DFT results

MnFeZnAl₃ (I4/mmm, tetragonal) | PBEsol+DMFT | Sommerfeld coefficient γ 38.490 mJ/(mol K²)
HfFeIrGa (110) surface (F4̄3m, cubic), film thickness 4.3 Å | PBEsol+DMFT | Sommerfeld coefficient γ 33.440 mJ/(mol K²)
ordered Ta₀.₅Nb₀.₅SiP (P4mm, tetragonal) | PBEsol+DMFT | Sommerfeld coefficient γ 1.542 mJ/(mol K²)
MgMo₂O₄ (Fd3̄m, cubic) | PBEsol+DMFT | Sommerfeld coefficient γ 4.522 mJ/(mol K²)
RhCo3Ni (Imm2) | PBEsol+DMFT | Sommerfeld coefficient γ 64.50 mJ/(mol K²)
Zr₃VCN (Imm2, orthorhombic) | PBEsol+DMFT | Sommerfeld coefficient γ 8.058 mJ/(mol K²)
HfNbMnCo (110) surface (F4̄3m, cubic), film thickness 4.3 Å | PBEsol+DMFT | Sommerfeld coefficient γ 46.12 mJ/(mol K²)
CaV₂Ga₄ (101) surface (I4/mmm, tetragonal), film thickness 4.0 Å | PBEsol+DMFT | Sommerfeld coefficient γ 19.474 mJ/(mol K²)
Nb6V7 (R-3m) | PBEsol+DMFT | Sommerfeld coefficient γ 49.09 mJ/(mol K²)
ordered Zr₀.₅Ti₀.₅Te₂ (P2/m, monoclinic) | PBEsol+DMFT | Sommerfeld coefficient γ 2.670 mJ/(mol K²)
Mg₃Y₃RhPd₂ (101̄0) surface (P6̄2m, hexagonal), film thickness 19.0 Å | PBEsol+DMFT | Sommerfeld coefficient γ 15.039 mJ/(mol K²)
Ti₃Sn, (110)-cut slab, ~10 Å thick, outermost Sn replaced by Si | PBEsol+DMFT | Sommerfeld coefficient γ 15.332 mJ/(mol K²)
Rh₂AuGe (Fm3̄m, cubic) | PBEsol+DMFT | Sommerfeld coefficient γ 3.644 mJ/(mol K²)
Ir₂CoNi (100) surface (I4̄m2, tetragonal), film thickness 5.4 Å | PBEsol+DMFT | Sommerfeld coefficient γ 33.420 mJ/(mol K²)
beta-Nb₂C | PBEsol+DMFT | Sommerfeld coefficient γ 2.658 mJ/(mol K²); vs experiment: NbC0.5 (alloy, orthorhombic): Sommerfeld coefficient = 0.839 mJ/(mol K²)
Ni₅GeSi (P4/mmm, tetragonal) | PBEsol+DMFT | Sommerfeld coefficient γ 4.312 mJ/(mol K²)